First-principles data

trigonal Hf$_2$ZrC$_3$ (space group P$\bar{3}$m1, trigonal) by r2SCAN meta-GGA → bulk modulus K 240 GPa
Sr3Zn4In2 (space group C2/m) by r2SCAN meta-GGA → formation enthalpy -0.36 eV per atom
TlMnTiTe3 (space group P21/m) by r²SCAN+rVV10 → formation enthalpy -0.62 eV per atom
triclinic Sm(NH$_2$SO$_3$)$_3$·2H$_2$O (space group P$\bar{1}$, triclinic) by r²SCAN+rVV10 → bulk modulus K 31 GPa
Cs3FeI2Br3F (space group Pc) by r²SCAN+U → bulk modulus K 11 GPa
rhombohedral NiCo$_3$Cr$_8$S$_{16}$ (space group R3m, rhombohedral) by r2SCAN meta-GGA → energy above the hull (EAH) 5 meV/atom, cohesive energy 4.28 eV per atom, volumetric mass density 3.99 g/cc
tetragonal CuNiO$_2$ (space group I4$_1$/amd, tetragonal) by HSEsol → net magnetization 0.00 μB/atom
tetragonal La$_2$Cu$_2$O$_5$ (space group P4$_2$/m, tetragonal) by r2SCAN meta-GGA → 1D u$_{rms}$(La) at 0 K 0.032 Å, 1D u$_{rms}$(Cu) at 0 K 0.040 Å, 1D u$_{rms}$(O) at 0 K 0.057 Å
C54 TiSi$_2$, (001) biaxial strain, ε = -1.2% by DFT (PBEsol) (remark: without LO-TO splitting) → maximum zone-center phonon frequency (no LO-TO splitting) 444 cm⁻¹
CoNiSi4 (space group R-3m) by r2SCAN meta-GGA → dimensionless electron–phonon coupling (EPC) strength λ 0.22, percentage of the electron-phonon coupling constant λ from the three lowest branches 30 %, superconducting T$_c$ 0.00 K, superconducting critical temperature T$_c$ (anisotropic calculation) 0.00 K, Sommerfeld constant γ including the electron-phonon factor (1 + λ) 2.9 mJ/(K² mol of formula units), density of states at the Fermi level for both spins 0.17 per eV per atom
Ba2Te3 (space group P-1), electrons by HSE06 + spin-orbit coupling → maximum PF/τ at 300 K 16 ×10¹⁰ W/(m K² s), maximum PF/τ at 600 K 48 ×10¹⁰ W/(m K² s), maximum PF/τ at 900 K 84 ×10¹⁰ W/(m K² s)
monoclinic AlNbO4 (space group C2/m), (110) surface, 3.6 Å film by DFT-LDA → surface electron affinity (EA) 3.88 eV
tetragonal SrMgAgSn$_2$ (space group I$\bar{4}$m2, tetragonal) by r2SCAN meta-GGA → Re(ε) at 633 nm 3.8, imaginary part of the dielectric constant at a wavelength of 633 nm 16
MnP-type CoP, Co–P exchange defect, charge: 0 by r2SCAN meta-GGA → formation energy of a close antisite pair 3.90 eV
orthorhombic YNi$_6$Pt$_6$ (space group Immm, orthorhombic) by r2SCAN meta-GGA → formation enthalpy -0.35 eV per atom
orthorhombic AgInZrS$_4$ (space group Imma, orthorhombic) by r²SCAN + spin-orbit coupling (remark: The undoped crystal's own electrons and holes change the coefficient by 10 μV/K or more up to 10¹⁸ per cm³ at 900 K, and the second set's often at heavier doping and lower temperature too. Those values hang on the gap, and on giving electrons and holes the same relaxation time. r2SCAN usually makes a gap too narrow. HSE06 gives these bands a gap of 1.45 eV) → ratio of electrical conductivity to relaxation time at 600 K without doping 0.00089 ×10¹⁸ per Ω m s, ratio of electrical conductivity to relaxation time at 900 K without doping 0.032 ×10¹⁸ per Ω m s